DFT results

- ScNi2B (P6222): DFT-r2SCAN nearest neighbours (Ni–B) 1.92 Å, nearest neighbours (Sc–B) 2.70 Å
- LiYb(CN2)2 (Pbcn): DFT-r2SCAN nearest neighbours (C–N) 1.22 Å, nearest neighbours (Li–N) 2.22 Å, nearest neighbours (Yb–N) 2.28 Å
- Li6V2OF11 (P1): r2SCAN+U nearest neighbours (V–O) 1.69 Å, nearest neighbours (Li–F) 1.80 Å, nearest neighbours (V–F) 1.89 Å
- W4Fe3 (P6/mmm): DFT-r2SCAN nearest neighbours (Fe–Fe) 2.38 Å, nearest neighbours (W–W) 2.41 Å
- AgP3O9 (C2221): DFT-r2SCAN nearest neighbours (P–O) 1.48 Å, nearest neighbours (Ag–O) 2.16 Å
- LaIrPN (P4/nmm): DFT-r2SCAN nearest neighbours (P–N) 1.67 Å, nearest neighbours (Ir–P) 2.37 Å, nearest neighbours (La–N) 2.48 Å
- CaOs2O6 (P-31m): DFT-r2SCAN nearest neighbours (Os–O) 1.96 Å, nearest neighbours (Ca–O) 2.39 Å
- Ta2RuPt6 (C2/m): DFT-r2SCAN nearest neighbours (Ta–Pt) 2.66 Å, nearest neighbours (Pt–Pt) 2.68 Å, nearest neighbours (Ta–Ru) 2.71 Å